Computed values

compound; space group; system; theory; remark; result
sodium trichloromercurate; #62; holes; r2SCAN + spin-orbit coupling; -; "600 K Seebeck coefficient when doped to 1e+18 carriers per cubic centimeter 724 μV K⁻¹; 600 K Seebeck coefficient when doped to 1e+19 carriers per cubic centimeter 526 μV K⁻¹; 600 K Seebeck coefficient when doped to 1e+20 carriers per cubic centimeter 328 μV K⁻¹; 600 K Seebeck coefficient when doped to 1e+21 carriers per cubic centimeter 143 μV K⁻¹"
LaYO2Te; #107; holes; r2SCAN + spin-orbit coupling; -; "600 K Seebeck coefficient when doped to 1e+18 carriers per cubic centimeter 730 μV K⁻¹; 600 K Seebeck coefficient when doped to 1e+19 carriers per cubic centimeter 532 μV K⁻¹; 600 K Seebeck coefficient when doped to 1e+20 carriers per cubic centimeter 335 μV K⁻¹; 600 K Seebeck coefficient when doped to 1e+21 carriers per cubic centimeter 145 μV K⁻¹"
CaPb2UO6; P21/c; holes; HSE06 + spin-orbit coupling; -; "600 K Seebeck coefficient when doped to 1e+18 carriers per cubic centimeter 691 μV K⁻¹; 600 K Seebeck coefficient when doped to 1e+19 carriers per cubic centimeter 493 μV K⁻¹; 600 K Seebeck coefficient when doped to 1e+20 carriers per cubic centimeter 299 μV K⁻¹; 600 K Seebeck coefficient when doped to 1e+21 carriers per cubic centimeter 128 μV K⁻¹"
lanthanum copper oxyselenide; #129; holes; HSE06 + spin-orbit coupling; -; "600 K Seebeck coefficient when doped to 1e+18 carriers per cubic centimeter 609 μV K⁻¹; 600 K Seebeck coefficient when doped to 1e+19 carriers per cubic centimeter 413 μV K⁻¹; 600 K Seebeck coefficient when doped to 1e+20 carriers per cubic centimeter 230 μV K⁻¹; 600 K Seebeck coefficient when doped to 1e+21 carriers per cubic centimeter 91 μV K⁻¹"
Hg2BeTe3; #36; holes; r2SCAN + spin-orbit coupling; The undoped crystal's own electrons and holes change the coefficient by 10 μV/K or more up to 10¹⁸ per cm³ at 900 K, and the second set's often at heavier doping and lower temperature too. Those values hang on the gap, and on giving electrons and holes the same relaxation time. r2SCAN usually makes a gap too narrow. HSE06 gives these bands a gap of 0.93 eV; "600 K Seebeck coefficient when doped to 1e+18 carriers per cubic centimeter 492 μV K⁻¹; 600 K Seebeck coefficient when doped to 1e+19 carriers per cubic centimeter 305 μV K⁻¹; 600 K Seebeck coefficient when doped to 1e+20 carriers per cubic centimeter 152 μV K⁻¹; 600 K Seebeck coefficient when doped to 1e+21 carriers per cubic centimeter 46 μV K⁻¹"
Sr2PdF6; Cmce; electrons; HSE06 + spin-orbit coupling; The electrons are so heavy that they may hop rather than move in bands, which the calculation assumes; "600 K Seebeck coefficient when doped to 1e+18 carriers per cubic centimeter -828 μV K⁻¹; 600 K Seebeck coefficient when doped to 1e+19 carriers per cubic centimeter -629 μV K⁻¹; 600 K Seebeck coefficient when doped to 1e+20 carriers per cubic centimeter -430 μV K⁻¹; 600 K Seebeck coefficient when doped to 1e+21 carriers per cubic centimeter -227 μV K⁻¹"
ZrSeS; #156; holes; HSE06 + spin-orbit coupling; -; "600 K Seebeck coefficient when doped to 1e+18 carriers per cubic centimeter 585 μV K⁻¹; 600 K Seebeck coefficient when doped to 1e+19 carriers per cubic centimeter 389 μV K⁻¹; 600 K Seebeck coefficient when doped to 1e+20 carriers per cubic centimeter 211 μV K⁻¹; 600 K Seebeck coefficient when doped to 1e+21 carriers per cubic centimeter 77 μV K⁻¹"
CaLa2Te4; I-42d; holes; HSE06 + spin-orbit coupling; -; "600 K Seebeck coefficient when doped to 1e+18 carriers per cubic centimeter 565 μV K⁻¹; 600 K Seebeck coefficient when doped to 1e+19 carriers per cubic centimeter 369 μV K⁻¹; 600 K Seebeck coefficient when doped to 1e+20 carriers per cubic centimeter 192 μV K⁻¹; 600 K Seebeck coefficient when doped to 1e+21 carriers per cubic centimeter 75 μV K⁻¹"
SrCuScS3; #63; holes; r2SCAN + spin-orbit coupling; The undoped crystal's own electrons and holes change the coefficient by 10 μV/K or more up to 10¹⁸ per cm³ at 900 K, and the second set's often at heavier doping and lower temperature too. Those values hang on the gap, and on giving electrons and holes the same relaxation time. r2SCAN usually makes a gap too narrow; "600 K Seebeck coefficient when doped to 1e+18 carriers per cubic centimeter 624 μV K⁻¹; 600 K Seebeck coefficient when doped to 1e+19 carriers per cubic centimeter 428 μV K⁻¹; 600 K Seebeck coefficient when doped to 1e+20 carriers per cubic centimeter 244 μV K⁻¹; 600 K Seebeck coefficient when doped to 1e+21 carriers per cubic centimeter 105 μV K⁻¹"
Ba2BiScO5; #36; holes; HSE06 + spin-orbit coupling; The holes are so heavy that they may hop rather than move in bands, which the calculation assumes; "600 K Seebeck coefficient when doped to 1e+18 carriers per cubic centimeter 818 μV K⁻¹; 600 K Seebeck coefficient when doped to 1e+19 carriers per cubic centimeter 619 μV K⁻¹; 600 K Seebeck coefficient when doped to 1e+20 carriers per cubic centimeter 421 μV K⁻¹; 600 K Seebeck coefficient when doped to 1e+21 carriers per cubic centimeter 223 μV K⁻¹"
Ca2NBr; R-3m; electrons; r2SCAN + spin-orbit coupling; -; "600 K Seebeck coefficient when doped to 1e+18 carriers per cubic centimeter -631 μV K⁻¹; 600 K Seebeck coefficient when doped to 1e+19 carriers per cubic centimeter -434 μV K⁻¹; 600 K Seebeck coefficient when doped to 1e+20 carriers per cubic centimeter -241 μV K⁻¹; 600 K Seebeck coefficient when doped to 1e+21 carriers per cubic centimeter -85 μV K⁻¹"
K2Mg(NH2)4; P21/c; electrons; r2SCAN + spin-orbit coupling; -; "600 K Seebeck coefficient when doped to 1e+18 carriers per cubic centimeter -486 μV K⁻¹; 600 K Seebeck coefficient when doped to 1e+19 carriers per cubic centimeter -291 μV K⁻¹; 600 K Seebeck coefficient when doped to 1e+20 carriers per cubic centimeter -120 μV K⁻¹"
BaGeB2Se6; P1; holes; HSE06 + spin-orbit coupling; -; "600 K Seebeck coefficient when doped to 1e+18 carriers per cubic centimeter 678 μV K⁻¹; 600 K Seebeck coefficient when doped to 1e+19 carriers per cubic centimeter 480 μV K⁻¹; 600 K Seebeck coefficient when doped to 1e+20 carriers per cubic centimeter 290 μV K⁻¹; 600 K Seebeck coefficient when doped to 1e+21 carriers per cubic centimeter 128 μV K⁻¹"
ZnP; #61; holes; HSE06 + spin-orbit coupling; -; "600 K Seebeck coefficient when doped to 1e+18 carriers per cubic centimeter 544 μV K⁻¹; 600 K Seebeck coefficient when doped to 1e+19 carriers per cubic centimeter 346 μV K⁻¹; 600 K Seebeck coefficient when doped to 1e+20 carriers per cubic centimeter 160 μV K⁻¹; 600 K Seebeck coefficient when doped to 1e+21 carriers per cubic centimeter 45 μV K⁻¹"
cuprite-type disilver oxide; -; electrons as charge carriers; HSE06 + spin-orbit coupling; -; "600 K Seebeck coefficient when doped to 1e+18 carriers per cubic centimeter -500 μV K⁻¹; 600 K Seebeck coefficient when doped to 1e+19 carriers per cubic centimeter -304 μV K⁻¹; 600 K Seebeck coefficient when doped to 1e+20 carriers per cubic centimeter -129 μV K⁻¹"
AlB2-type titanium diboride; -; holes; r2SCAN + spin-orbit coupling; The undoped crystal's own electrons and holes change the coefficient by 10 μV/K or more up to 10²¹ per cm³ at 300 K, up to 10²¹ at 600 K and up to 10²¹ at 900 K, and the second set's often at heavier doping and lower temperature too. Those values, of which some even have their sign reversed, hang on the overlap, and on giving electrons and holes the same relaxation time. r2SCAN can close a real gap; "600 K Seebeck coefficient when doped to 1e+18 carriers per cubic centimeter -35 μV K⁻¹; 600 K Seebeck coefficient when doped to 1e+19 carriers per cubic centimeter -35 μV K⁻¹; 600 K Seebeck coefficient when doped to 1e+20 carriers per cubic centimeter -35 μV K⁻¹; 600 K Seebeck coefficient when doped to 1e+21 carriers per cubic centimeter -35 μV K⁻¹"
ordered MgSe0.75S0.25; #221; holes; r2SCAN + spin-orbit coupling; -; "600 K Seebeck coefficient when doped to 1e+18 carriers per cubic centimeter 680 μV K⁻¹; 600 K Seebeck coefficient when doped to 1e+19 carriers per cubic centimeter 483 μV K⁻¹; 600 K Seebeck coefficient when doped to 1e+20 carriers per cubic centimeter 290 μV K⁻¹; 600 K Seebeck coefficient when doped to 1e+21 carriers per cubic centimeter 132 μV K⁻¹"
CaGaB3O7; #67; electrons as charge carriers; HSE06 + spin-orbit coupling; -; "600 K Seebeck coefficient when doped to 1e+18 carriers per cubic centimeter -516 μV K⁻¹; 600 K Seebeck coefficient when doped to 1e+19 carriers per cubic centimeter -320 μV K⁻¹; 600 K Seebeck coefficient when doped to 1e+20 carriers per cubic centimeter -141 μV K⁻¹"
Mg3ZnSe4; P-43m; holes; HSE06 + spin-orbit coupling; -; "600 K Seebeck coefficient when doped to 1e+18 carriers per cubic centimeter 673 μV K⁻¹; 600 K Seebeck coefficient when doped to 1e+19 carriers per cubic centimeter 475 μV K⁻¹; 600 K Seebeck coefficient when doped to 1e+20 carriers per cubic centimeter 282 μV K⁻¹; 600 K Seebeck coefficient when doped to 1e+21 carriers per cubic centimeter 123 μV K⁻¹"
cesium silicofluoride; #225; holes; r2SCAN + spin-orbit coupling; The holes are so heavy that they may hop rather than move in bands, which the calculation assumes; "600 K Seebeck coefficient when doped to 1e+18 carriers per cubic centimeter 901 μV K⁻¹; 600 K Seebeck coefficient when doped to 1e+19 carriers per cubic centimeter 703 μV K⁻¹; 600 K Seebeck coefficient when doped to 1e+20 carriers per cubic centimeter 504 μV K⁻¹; 600 K Seebeck coefficient when doped to 1e+21 carriers per cubic centimeter 304 μV K⁻¹"
ZnZr(SO4)3; #161; holes; HSE06 + spin-orbit coupling; The holes are so heavy that they may hop rather than move in bands, which the calculation assumes; "600 K Seebeck coefficient when doped to 1e+18 carriers per cubic centimeter 822 μV K⁻¹; 600 K Seebeck coefficient when doped to 1e+19 carriers per cubic centimeter 623 μV K⁻¹; 600 K Seebeck coefficient when doped to 1e+20 carriers per cubic centimeter 424 μV K⁻¹; 600 K Seebeck coefficient when doped to 1e+21 carriers per cubic centimeter 224 μV K⁻¹"
AlSiS; R-3m; electrons; HSE06 + spin-orbit coupling; -; "600 K Seebeck coefficient when doped to 1e+18 carriers per cubic centimeter -630 μV K⁻¹; 600 K Seebeck coefficient when doped to 1e+19 carriers per cubic centimeter -432 μV K⁻¹; 600 K Seebeck coefficient when doped to 1e+20 carriers per cubic centimeter -238 μV K⁻¹; 600 K Seebeck coefficient when doped to 1e+21 carriers per cubic centimeter -76 μV K⁻¹"
cesium lead fluorocarbonate; #187; electrons as charge carriers; r2SCAN + spin-orbit coupling; -; "600 K Seebeck coefficient when doped to 1e+18 carriers per cubic centimeter -631 μV K⁻¹; 600 K Seebeck coefficient when doped to 1e+19 carriers per cubic centimeter -434 μV K⁻¹; 600 K Seebeck coefficient when doped to 1e+20 carriers per cubic centimeter -243 μV K⁻¹; 600 K Seebeck coefficient when doped to 1e+21 carriers per cubic centimeter -99 μV K⁻¹"
Sc2TeSe2; #71; holes; r2SCAN + spin-orbit coupling; The undoped crystal's own electrons and holes change the coefficient by 10 μV/K or more up to 10¹⁸ per cm³ at 900 K, and the second set's often at heavier doping and lower temperature too. Those values hang on the gap, and on giving electrons and holes the same relaxation time. r2SCAN usually makes a gap too narrow. HSE06 gives these bands a gap of 1.16 eV; "600 K Seebeck coefficient when doped to 1e+18 carriers per cubic centimeter 447 μV K⁻¹; 600 K Seebeck coefficient when doped to 1e+19 carriers per cubic centimeter 259 μV K⁻¹; 600 K Seebeck coefficient when doped to 1e+20 carriers per cubic centimeter 133 μV K⁻¹; 600 K Seebeck coefficient when doped to 1e+21 carriers per cubic centimeter 73 μV K⁻¹"
ZnSnTeO6; #150; holes; r2SCAN + spin-orbit coupling; The holes are so heavy that they may hop rather than move in bands, which the calculation assumes; "600 K Seebeck coefficient when doped to 1e+18 carriers per cubic centimeter 833 μV K⁻¹; 600 K Seebeck coefficient when doped to 1e+19 carriers per cubic centimeter 635 μV K⁻¹; 600 K Seebeck coefficient when doped to 1e+20 carriers per cubic centimeter 437 μV K⁻¹; 600 K Seebeck coefficient when doped to 1e+21 carriers per cubic centimeter 240 μV K⁻¹"
Al2SiTe; #122; holes; r2SCAN + spin-orbit coupling; The undoped crystal's own electrons and holes change the coefficient by 10 μV/K or more up to 10¹⁸ per cm³ at 900 K, and the second set's often at heavier doping and lower temperature too. Those values hang on the gap, and on giving electrons and holes the same relaxation time. r2SCAN usually makes a gap too narrow. HSE06 gives these bands a gap of 1.45 eV; "600 K Seebeck coefficient when doped to 1e+18 carriers per cubic centimeter 602 μV K⁻¹; 600 K Seebeck coefficient when doped to 1e+19 carriers per cubic centimeter 407 μV K⁻¹; 600 K Seebeck coefficient when doped to 1e+20 carriers per cubic centimeter 229 μV K⁻¹; 600 K Seebeck coefficient when doped to 1e+21 carriers per cubic centimeter 95 μV K⁻¹"
AsSe2; #5; electrons as charge carriers; HSE06 + spin-orbit coupling; -; "600 K Seebeck coefficient when doped to 1e+18 carriers per cubic centimeter -653 μV K⁻¹; 600 K Seebeck coefficient when doped to 1e+19 carriers per cubic centimeter -455 μV K⁻¹; 600 K Seebeck coefficient when doped to 1e+20 carriers per cubic centimeter -261 μV K⁻¹; 600 K Seebeck coefficient when doped to 1e+21 carriers per cubic centimeter -100 μV K⁻¹"
BaAl(BO3)F2; P63/m; holes; HSE06 + spin-orbit coupling; The holes are so heavy that they may hop rather than move in bands, which the calculation assumes; "600 K Seebeck coefficient when doped to 1e+18 carriers per cubic centimeter 854 μV K⁻¹; 600 K Seebeck coefficient when doped to 1e+19 carriers per cubic centimeter 656 μV K⁻¹; 600 K Seebeck coefficient when doped to 1e+20 carriers per cubic centimeter 457 μV K⁻¹; 600 K Seebeck coefficient when doped to 1e+21 carriers per cubic centimeter 258 μV K⁻¹"
Hf3Pd4As4; #6; holes; HSE06 + spin-orbit coupling; -; "600 K Seebeck coefficient when doped to 1e+18 carriers per cubic centimeter -7 μV K⁻¹; 600 K Seebeck coefficient when doped to 1e+19 carriers per cubic centimeter -6 μV K⁻¹; 600 K Seebeck coefficient when doped to 1e+20 carriers per cubic centimeter 3 μV K⁻¹; 600 K Seebeck coefficient when doped to 1e+21 carriers per cubic centimeter 35 μV K⁻¹"
BaLaMgSbO6; #216; holes; r2SCAN + spin-orbit coupling; -; "600 K Seebeck coefficient when doped to 1e+18 carriers per cubic centimeter 806 μV K⁻¹; 600 K Seebeck coefficient when doped to 1e+19 carriers per cubic centimeter 608 μV K⁻¹; 600 K Seebeck coefficient when doped to 1e+20 carriers per cubic centimeter 410 μV K⁻¹; 600 K Seebeck coefficient when doped to 1e+21 carriers per cubic centimeter 214 μV K⁻¹"
indium oxide hydroxide; #31; electrons as charge carriers; r2SCAN + spin-orbit coupling; -; "600 K Seebeck coefficient when doped to 1e+18 carriers per cubic centimeter -413 μV K⁻¹; 600 K Seebeck coefficient when doped to 1e+19 carriers per cubic centimeter -222 μV K⁻¹; 600 K Seebeck coefficient when doped to 1e+20 carriers per cubic centimeter -75 μV K⁻¹"
SrTi4(PO4)6; R-3; holes; r2SCAN + spin-orbit coupling; The holes are so heavy that they may hop rather than move in bands, which the calculation assumes; "600 K Seebeck coefficient when doped to 1e+18 carriers per cubic centimeter 815 μV K⁻¹; 600 K Seebeck coefficient when doped to 1e+19 carriers per cubic centimeter 616 μV K⁻¹; 600 K Seebeck coefficient when doped to 1e+20 carriers per cubic centimeter 418 μV K⁻¹; 600 K Seebeck coefficient when doped to 1e+21 carriers per cubic centimeter 216 μV K⁻¹"